{"formula": "alpha-HfNBr", "case": "ultrathin sheet, layer count 3", "xc": "PBE+D3(BJ)", "cleavage energy [J m-2]": 0.3}
{"formula": "rhombohedral Bi1 S1 Sb1 Te2", "sg": "R3m", "case": "ultrathin sheet, layer count 3", "xc": "PET-OMat-S+D3(BJ) (machine-learned potential)", "cleavage energy [J m-2]": 0.4}
{"formula": "W2Se3S", "sg": "Cm", "case": "sheet, 2 layers", "xc": "PBE+D3(BJ)", "cleavage energy [J m-2]": 0.6}
{"formula": "graphite (C)", "sg": "P6_3/mmc", "case": "ultrathin sheet, layer count 2", "xc": "LDA", "cleavage energy [J m-2]": 0.2}